Simulation summary

- PdSr (Pnma): DFT (r2SCAN) resistivity–mean free path product along the worst axis 159 ×10⁻¹⁶ Ω m²
- Bi3Au (P21/m): r2SCAN+rVV10 resistivity–mean free path product along the worst axis 23.4 ×10⁻¹⁶ Ω m²
- GaNb2 (I4/mcm): DFT (r2SCAN) resistivity–mean free path product along the worst axis 18.5 ×10⁻¹⁶ Ω m²
- In3YTe4 (R-3m): r2SCAN+rVV10 resistivity–mean free path product along the worst axis 179 ×10⁻¹⁶ Ω m²
- Sr2MgZn3Sn4 (P-4m2): DFT (r2SCAN) resistivity–mean free path product along the worst axis 166 ×10⁻¹⁶ Ω m²
- Zn5Pt2Ba5 (C2/m): DFT (r2SCAN) resistivity–mean free path product along the worst axis 32.3 ×10⁻¹⁶ Ω m²
- Er5Si3C (P63/mcm): DFT (r2SCAN) resistivity–mean free path product along the worst axis 54.4 ×10⁻¹⁶ Ω m²
- Nb3IrS6 (P6322): DFT (r2SCAN) resistivity–mean free path product along the worst axis 69.8 ×10⁻¹⁶ Ω m²
- Ag4La5 (C2/m): DFT (r2SCAN) resistivity–mean free path product along the worst axis 46.6 ×10⁻¹⁶ Ω m²
- InAu2Pd9 (P4/mmm): DFT (r2SCAN) resistivity–mean free path product along the worst axis 10.8 ×10⁻¹⁶ Ω m²
- CuHf5Sb3 (P63/mcm): DFT (r2SCAN) resistivity–mean free path product along the worst axis 35.6 ×10⁻¹⁶ Ω m²
- AgCuSr3 (C2/m): DFT (r2SCAN) resistivity–mean free path product along the worst axis 42.1 ×10⁻¹⁶ Ω m²
- GaZn2Au4Mg (R-3m): DFT (r2SCAN) resistivity–mean free path product along the worst axis 11.1 ×10⁻¹⁶ Ω m²
- Ga2Sc2Te (R-3m): DFT (r2SCAN) resistivity–mean free path product along the worst axis 47.7 ×10⁻¹⁶ Ω m²
- Pd9ScCa2 (P4/mmm): DFT (r2SCAN) resistivity–mean free path product along the worst axis 15.0 ×10⁻¹⁶ Ω m²
- CuIrCa3 (Pmmn): DFT (r2SCAN) resistivity–mean free path product along the worst axis 42.6 ×10⁻¹⁶ Ω m²